DFT results

Formula  Space group  Theory  Result
GeSSe  P3m1  rev-vdW-DF2  cell volume V 65.00 Å³; number of atoms in the cell 3
orthorhombic La4PtPd3  Pmm2, No. 25  HISS  cell volume V (Z = 1) 207.5 Å³
monoclinic FeNiSi2  P21, No. 4  r2SCAN meta-GGA  cell volume V 86.08 Å³; number of formula units Z 2
CsBiSe2  R3m  GGA-PBEsol  cell volume V (hexagonal axes, 12 atoms) 396.7 Å³